Simulation summary

Ta₆W₃Ru intermetallic [P2₁/m, No. 11] | DFT (r2SCAN) | Ta 5d PDOS at E_F (states/eV/Ta atom): 0.44 | W 5d PDOS at E_F (states/eV/W atom): 0.45 | Ru 4d PDOS at E_F (states/eV/Ru atom): 0.24
cerium neptunium oxide (CeNp₃O₈) [Cmmm, No. 65] | DFT (r2SCAN) | energy above the ground-state hull: 0.0 meV per atom | energy of cohesion: 7.02 eV atom⁻¹ | density: 10.16 g cm⁻³ | formation enthalpy with spin-orbit coupling: -3.701 eV atom⁻¹
tantalum molybdenum rhenium selenide (TaMoReSe₆) [Cm, No. 8], +2.25% shear strain between [001] and [010] | r2SCAN+D3(BJ) | strain energy E_s: 1.398 meV per atom | σ_shear: 0.955 GPa
Zn2SiO4-V [Imma], Mg substituting for Zn (site 3 of 3), 1 in 8 | DFT (r2SCAN) | substitution energy E_sub: -3.0 eV
CuHg₂BSe₄ [I-4, No. 82], Cd_Cu, 1 in 5 | PBEsol+D3 (remark: doubtful: it includes the strain energy of another functional's geometry) | substitution energy E_sub: 0.0 eV
Pd₂AlSn₄ intermetallic [R-3m, No. 166] | DFT (r2SCAN) | theoretical electronic band gap E_g with SOC included: 0.00 eV
CaCr2O4 [Pnma], (100) surface, ending in Ca over O, from the bulk band edges | hybrid DFT (HSE06) | surface electron affinity (EA): 0.0 eV
BaMgAg₂As₂O₈ [P-3, No. 147] | DFT (PBEsol) | atomic volume: 13 A^3/atom
ZrIr₂Pd intermetallic [P4/mmm, No. 123] | DFT (r2SCAN) | electric field gradient V_zz at Zr: -2.62 ×10²¹ V/m² | (V_xx − V_yy)/V_zz at the Zr site: 0.00 | unsigned quadrupole coupling constant (QCC) of Zr: 11.2 MHz | highest-frequency Zr NQR line: 3.35 MHz | electric field gradient V_zz at Pd: -2.53 ×10²¹ V/m² | (V_xx − V_yy)/V_zz at the Pd site: 0.00
cubic InP(100)/tetragonal AlGaAs₂(001) [zincblende (100)] interface, fit 4 | r2SCAN+rVV10 (remark: not checked against measurements) | barrier height for holes going from the film to the substrate: -0.17 eV | barrier height for electrons going from the substrate to the film: -0.49 eV
MgTiTeO₆ [P-31c, No. 163] | DFT (r2SCAN) | low-frequency dielectric constant: 16
BeAl₂SiN₄ [I-42m, No. 121], Va_Be | r2SCAN with HSE06 band edges | E_ZPL (electron capture, initial charge -1): 2.13 eV | reorganization energy for electron capture by the q = -1 defect: 0.72 eV | ⟨ħω⟩ (e⁻ capture, initial q = -1): 89 meV | lower-bound Huang-Rhys factor for capture of an electron by the defect with charge -1: 8.1 | classical electron capture barrier for charge state -1: 0.68 eV | luminescence peak if a centre of charge -1 captures an electron radiatively: 1.40 eV
CrPaF6 [I4/mmm] | r2SCAN+U shifted to the HSE06 gap | absorption threshold for vertical transitions at α = 1 μm⁻¹: 3.84 eV | theoretical offset of the absorption onset above the band gap: 0.45 eV | absorption threshold for vertical transitions at α = 10 μm⁻¹: 4.30 eV | direct absorption coefficient at 589 nm: 0.00 per μm | ideal solar conversion efficiency of a 0.5 micron thick PV cell without phonon-assisted absorption: 0.3 %
Lu₃CoNi₂ intermetallic [P4/mmm, No. 123] | DFT (PBEsol) | atomic volume: 17 A^3/atom
4H-SiC [P63mc], Mo on Si's site | the study of a defect (r2SCAN, against HSE06's band edges) | ΔH_f of the defect at E_F = E_VBM + E_g/2 in its most favorable growth limit: 3.56 eV | defect formation energy at mid-gap on the lowest-energy site under the most favorable growth conditions: 3.56 eV
film of hexagonal Mo₂GaC(0001) on hexagonal SrAgP(10-10) | r2SCAN+rVV10 | shortest nearest-neighbour distance across the interface: 2.38 Å | interface dipole: 1.15 eV
ScCrO₂Cl₂ [Pmm2, No. 25] | r2SCAN+U+rVV10 | d_NN(Cr–O): 2.01 Å | d_NN(Sc–O): 2.04 Å | d_NN(Cr–Cl): 2.34 Å | d_NN(Sc–Cl): 2.48 Å
Sn₃Bi₆SbAs₂ [C2/m, No. 12] | LAK | N(E) within ~0.4 eV of E_F: 0.505 states/eV per atom
Zr₆CO₂ [P-31m, No. 162] | r2SCAN+rVV10 | density: 6.76 g cm⁻³ | E_compound − E_competing phases: 71 meV per atom | energy of cohesion: 7.03 eV atom⁻¹ | DOS at the Fermi level: 0.82 per eV per atom
Ba₂HfSe₂S₂ [I4/mmm, No. 139] | r2SCAN + spin-orbit coupling (remark: The undoped crystal's own electrons and holes change the coefficient by 10 μV/K or more up to 10¹⁹ per cm³ at 900 K, and the second set's often at heavier doping and lower temperature too. Those values hang on the gap, and on giving electrons and holes the same relaxation time. r2SCAN usually makes a gap too narrow. HSE06 gives these bands a gap of 1.27 eV) | intrinsic Seebeck coefficient along the a axis at 600 K: -655 μV K⁻¹ | intrinsic Seebeck coefficient along the a axis at 900 K: -460 μV K⁻¹ | Seebeck coefficient along c at zero doping and T = 600 K: 991 μV K⁻¹ | Seebeck coefficient along c at zero doping and T = 900 K: 759 μV K⁻¹
MgHf₂Cu₂ intermetallic [P4/mbm, No. 127] | DFT (r2SCAN) | d_NN(Cu–Cu): 2.55 Å | d_NN(Hf–Cu): 2.70 Å | d_NN(Mg–Cu): 2.83 Å
CaPdAsO₆ [P312, No. 149] | DFT (r2SCAN) | imaginary part of the interband dielectric function at 0.5 eV: 2.7 | imaginary part of the interband dielectric function at 0.75 eV: 11 | imaginary part of the interband dielectric function at 1 eV: 5.8 | imaginary part of the interband dielectric function at 1.25 eV: 2.6 | imaginary part of the interband dielectric function at 1.5 eV: 0.94 | imaginary part of the interband dielectric function at 2 eV: 0.53
tantalum ruthenium silicide (TaRuSi) [Pnma, No. 62] | DFT (r2SCAN) | electric field gradient V_zz at Ta: 9.97 ×10²¹ V/m² | (V_xx − V_yy)/V_zz at the Ta site: 0.76 | unsigned quadrupole coupling constant (QCC) of Ta: 764 MHz | highest-frequency Ta NQR line: 154 MHz | electric field gradient V_zz at Ru: 1.59 ×10²¹ V/m² | (V_xx − V_yy)/V_zz at the Ru site: 0.28
BGGSe [P1, No. 1] | r2SCAN+rVV10 | rigidity modulus: 16.2 GPa | modulus of elasticity: 41.9 GPa | Poisson's ratio ν: 0.29 | density: 5.15 g cm⁻³ | incompressibility K: 33.5 GPa | elastic anisotropy index Aᵁ: 2.0; vs measured: BaGa2GeSe6 (trigonal, R3): density 5.201 g/cm³ (X-ray density)
cesium potassium chloride (Cs₂KCl₃) [P-3m1, No. 164], on the lattice of Cs2KBr3 | hybrid DFT (HSE06) | avg. NN distance r_NN: 3.531 Å | average of the 6 shortest interatomic distances from the Cl site: 3.563 Å
Ag5Ga4Sn [C2/m] | DFT (r2SCAN) | Sn 5s orbital occupancy per atom: 1.5 | barycentre of the filled part of the Sn 5s band referenced to the Fermi energy: -6.82 eV | Sn 5p orbital occupancy per atom: 2.4 | barycentre of the filled part of the Sn 5p band referenced to the Fermi energy: -3.98 eV
actinium lanthanum sulfide (AcLaS₄), film, in (010) orientation,, about 8 Å thick (on the ordered crystal's own axes) | hybrid DFT (HSE06) | theoretical minimum direct band gap: 2.592 eV
strontium cobalt gallium nitride (Sr₂CoGaN) [P4/mmm, No. 123] | DFT (r2SCAN) | mean Bader effective charge Q_B of Sr: 1.31 e | mean Bader effective charge Q_B of Co: 0.18 e | mean Bader effective charge Q_B of Ga: -1.26 e | mean Bader effective charge Q_B of N: -1.55 e
thallium mercury technetium chloride (Tl₂HgTcCl₈) [P-1, No. 2] | r2SCAN+rVV10 | atomic volume: 28 A^3/atom
MgScIrNi [F-43m], Au substituting for Ir, 1 in 8 | r2SCAN+rVV10 | N(E) within ~0.4 eV of E_F: 0.445 states/eV per atom
CrP [Pnma], (100) surface, ending in P over Cr | DFT (r2SCAN) | γ_surf: 2.1 J m⁻²
yttrium tin bismuth selenide (Y₄SnBiSe₂) [P2/m, No. 10] | r2SCAN+rVV10 | absorption cross section per unit volume of a small sphere in water from 400 to 700 nm: 15 μm²/μm³ | absorption cross section per unit volume of a small sphere in water from 700 to 1350 nm: 7.9 μm²/μm³